First-principles data

Mg3BN3 [P4/mmm], B on N's site, site 2g at 0 0 0.33 by r²SCAN with HSE06 band edges (remark: further charges may be stable) → number of unpaired electrons (q = -1) 1, number of unpaired electrons (q = -2) 0.00
orthorhombic GaTaC [Cmce] by r2SCAN → V/N 14.0 Å^3/atom
orthorhombic IrNiSr2Ge2 [Ibam] by r²SCAN+rVV10 → absorptive part of the interband relative permittivity at 0.5 eV 31, absorptive part of the interband relative permittivity at 0.75 eV 27, absorptive part of the interband relative permittivity at 1 eV 24, absorptive part of the interband relative permittivity at 1.25 eV 19, absorptive part of the interband relative permittivity at 1.5 eV 16, absorptive part of the interband relative permittivity at 2 eV 12
triclinic C8H22Al2F2N2O8P2 [P-1] by r²SCAN+rVV10 → m_e* 1.10 m_0